Task: estimate the HSE06 result for N_{O} in HfO glass (atomic ratio Hf:O = 33.3:66.7) (remark: this method failed its lab check; a learned potential made the glass).
Answer: standard deviation over sites of the transition level above valence band (+1/0) 0.44 eV, standard deviation over sites of the transition level above valence band (0/-1) 0.34 eV and standard deviation over sites of the transition level above valence band (+1/-1) 0.35 eV

Task: estimate the r2SCAN result for GaPt3Ti (C2/c, no. 15).
Answer: plasma frequency 3.50 eV, rms Fermi velocity 4.31 ×10⁵ m/s, resistivity times mean free path 18.7 ×10⁻¹⁶ Ω m², lowest plasma frequency 2.45 eV, highest plasma frequency 4.54 eV and resistivity times mean free path along best axis 11.5 ×10⁻¹⁶ Ω m²

Q: What does r²SCAN+rVV10 give for the trigonal CaMg2As2(0001)/cubic Xe(111) interface, coincidence cell 2?
A: The work of separation is 0.154 J/m², the shortest distance across is 3.49 Å and the interface dipole is 0.326 eV.

Q: What does r²SCAN shifted to the HSE06 gap give for PtCuLi2O4 (P2/m, no. 10)?
A: The refractive index at long wavelengths is 2.23, the electronic permittivity is 4.98, the refractive index at 589 nm is 2.32, the birefringence at long wavelengths is 0.213, the birefringence at 589 nm is 0.262 and the Abbe number is 17.

Q: What does HSE06 + spin-orbit coupling give for hole carriers in Al4SrO7 (Pmn2_1, no. 31) (remark: The holes are so heavy that they may hop rather than move in bands, which the calculation assumes)?
A: The Seebeck coefficient at 300 K (doping 1e+18 per cm³) is 729 μV/K, the Seebeck coefficient at 300 K (doping 1e+19 per cm³) is 530 μV/K, the Seebeck coefficient at 300 K (doping 1e+20 per cm³) is 333 μV/K and the Seebeck coefficient at 300 K (doping 1e+21 per cm³) is 141 μV/K.

Q: What does r2SCAN give for Sr2AgSbO6 (P21/c) (at 300 K)?
A: The lattice thermal conductivity is 4.4 W/(m K), the isotopically pure lattice thermal conductivity is 4.4 W/(m K), the lattice thermal conductivity in 100 nm grains is 3.5 W/(m K), the lattice thermal diffusivity is 1.9 mm²/s, the isochoric heat capacity is 2.35 MJ/(m³ K) and the heat capacity weighted anharmonic linewidth percent of frequency is 2.5.

Task: estimate the PET-MAD-S 1.6 (machine-learned potential) result for ordered In0.5Al0.5Pb (P4/mmm, no. 123).
Answer: lowest optical phonon at the zone centre (negative if imaginary) 25.11 cm⁻¹

Task: estimate the r²SCAN with HSE06 band edges result for N_{O} in Na2UO9P2 (Pna2_1, no. 33) (4a (0.04, 0.53, 0.78)).
Answer: zero phonon line (electron capture at charge 0) 2.22 eV, relaxation energy (electron capture at charge 0) 1.28 eV, mean phonon energy (electron capture at charge 0) 75 meV, lower bound on the Huang Rhys factor (electron capture at charge 0) 17.1, classical barrier to nonradiative capture (electron capture at charge 0) 0.17 eV and emission peak if radiative (electron capture at charge 0) 0.94 eV

Task: estimate the r²SCAN+rVV10 result for Al-Zr-Si-O-N glass (cation ratio Al:Zr:Si = 70:24:6, N/(N+O) = 0.5) (remark: a learned potential made the glass).
Answer: harmonic heat capacity (100 K) 0.185 J/(g K), harmonic heat capacity (150 K) 0.320 J/(g K), harmonic heat capacity (200 K) 0.439 J/(g K), harmonic heat capacity (250 K) 0.537 J/(g K), harmonic heat capacity (300 K) 0.614 J/(g K) and harmonic heat capacity (400 K) 0.718 J/(g K)

Task: estimate the r2SCAN result for ordered Mg0.6Hg0.4S (I-4m2, no. 119).
Answer: density 4.399 g/cm³, mean distance to the nearest neighbour 2.484 Å, lattice constant a 4.089 Å, lattice constant c 28.65 Å and mean distance from the S site to its 4 nearest neighbours 2.497 Å

Q: What does r²SCAN+rVV10 give for C10H23NOZn (P-1, no. 2)?
A: The mean electron effective mass is 1.20 m_e.

Q: What does r2SCAN give for the (110) CaReO4Cl·2H2O surface (Cmcm, no. 63) (O-terminated, with Cl beneath)?
A: The filled surface states above valence top is 0.67 eV and the tensile surface stress averaged over directions is 0.5 N/m.